First-principles data

## CsCr3F9 (P6/mmm)
r²SCAN+U results
principal component of the electric field gradient at the cesium site: 5.39 ×10²¹ V/m²
EFG asymmetry parameter η at the Cs site: 0.00
magnitude of CQ(Cs): 0.447 MHz
highest Cs NQR frequency: 0.096 MHz
principal component of the electric field gradient at the chromium site: -4.84 ×10²¹ V/m²
EFG asymmetry parameter η at the Cr site: 0.19

## (110) Fr2KYBr6 surface (Fm-3m), 8.2 Å slab
SG4 results
remark: doubtful: it includes the strain energy of another functional's geometry
surface formation energy: 0.09 J m-2

## Pd2AsTe (P-6m2)
DFT-r2SCAN results
C_abs/V of a small sphere in water (400–700 nm): 24 μm²/μm³
C_abs/V of a small sphere in water (700–1350 nm): 3.3 μm²/μm³

## calcium thiosilicate (Fddd)
DFT-r2SCAN results
principal component of the electric field gradient at the calcium site: -2.45 ×10²¹ V/m²
EFG asymmetry parameter η at the Ca site: 0.07
magnitude of CQ(Ca): 2.42 MHz
highest Ca NQR frequency: 0.518 MHz
principal component of the electric field gradient at the silicon site: 0.94 ×10²¹ V/m²
EFG asymmetry parameter η at the Si site: 0.41

## KTlO (C2/m)
r²SCAN shifted to the HSE06 gap results
calculated E_onset − Eg: 0.69 eV
direct absorption edge (α = 10 μm⁻¹): 3.16 eV
direct contribution to the absorption coefficient at 589 nm: 0.00 per μm
ideal solar cell efficiency for a 0.5 μm thick absorber with direct absorption only: 7.8 %

## YCu5 (10-10) [P6/mmm] on top of Hf2Ge (101) [I4/mcm]
r²SCAN+rVV10 results
work of separation per unit area: 3.18 J m-2
minimum distance across the interface d_min: 2.41 Å
interfacial contact potential: 0.808 eV

## P42/mnm TiO2(110) on F-43m CuI(110)
r²SCAN+rVV10 results
work of separation per unit area: 0.231 J m-2
minimum distance across the interface d_min: 2.00 Å
interface dipole: 0.272 eV

## Ti2BrI5 (Amm2)
r²SCAN+D3(BJ)-ATM results
largest single-site spin moment (m_max): 0.924 μB

## MnPt2Ni9 (P-3m1), (0001) surface, 6.2 Å film
PBEsol+SOC results
surface formation energy: 1.98 J m-2

## NiMnO2(OH) (Cmc21)
r²SCAN+U shifted to the HSE06 gap results
direct absorption edge (α = 1 μm⁻¹): 3.78 eV
calculated E_onset − Eg: 0.15 eV
direct absorption edge (α = 10 μm⁻¹): 4.34 eV
direct contribution to the absorption coefficient at 589 nm: 0.00 per μm
ideal solar cell efficiency for a 0.5 μm thick absorber with direct absorption only: 0.3 %

## BaMg3(CO3)4 (R32)
DFT-r2SCAN results
hydrostatic pressure coefficient of the energy gap: 16.0 meV/GPa
calculated derivative of the band gap with respect to ln V: -1.49 eV
calculated derivative of the smallest direct gap with respect to ln V: -2.02 eV
bulk modulus under hydrostatic loading: 93.0 GPa

## AuSnAs (C2)
r²SCAN+rVV10 results
elastic stiffness constant C44: 54.3 GPa
elastic stiffness constant C55: 45.6 GPa
elastic stiffness constant C66: 17.1 GPa
elastic stiffness constant C15: -22.0 GPa
elastic stiffness constant C25: -10.3 GPa
elastic stiffness constant C35: -46.3 GPa

## cubic hafnium(IV) nitride
HISS results
lowest ω_opt(Γ) (< 0 if imaginary): 96.89 cm⁻¹

## R-3m CdCN2(01-12) on Fm-3m BaF2(110)
r²SCAN+rVV10 results
work of separation per unit area: 0.42 J m-2
minimum distance across the interface d_min: 2.25 Å
interface dipole: 1.06 eV

## Na2TiSe3 (P21/m)
DFT-HSE06 results
calculated smallest direct gap: 1.48 eV
calculated band gap with SOC: 1.33 eV

## Ca2ZnAsP (Cmc21)
DFT-r2SCAN results
maximum Pockels coefficient r_max: 1.26 pm/V
maximum electro-optic figure of merit n³r: 32.4 pm/V
maximum electro-optic figure of merit n³r/ε (ε along the field): 1.94 pm/V

## Ba(NO3)Cl (Pnma), Cl vacancy
DD-RSH-CAM results
ε(0/+) − Ev: 4.81 eV
Ec − ε(0/+): 2.26 eV

## GdY16ScGa6O36 (Cm)
DFT-r2SCAN results
mass per unit volume: 5.50 g/cc
energy above the convex hull of competing phases: 16 meV per atom
energy of cohesion: 6.65 eV per atom

## Y2TiNi4Ge3 (P-4m2)
DFT-r2SCAN results
maximum ρλ over the transport axes: 27.1 ×10⁻¹⁶ Ω m²
degree of transport spin polarisation: 15 %

## diphosphorus trisulfide (Pmn21)
HSE12s results
calculated lowest direct band-gap energy E_dir: 3.464 eV

## LiBeAs (P4/nmm)
HSE06 + SOC results
Sa (undoped, 900 K): -51 μV/K
intrinsic Scc(900 K): 475 μV/K

## La2MnIr4As3 (P-4m2)
DFT-r2SCAN results
heat of formation: -0.86 eV per atom

## (10-1) Sb3AsSe6 surface (P21/m), Se termination above Sb, from the bulk band edges
DFT-HSE06 results
surface electron affinity (EA): 4.76 eV

## lithium gallium selenide (Ibam)
mTASK results
electron band mass: 0.45 m_0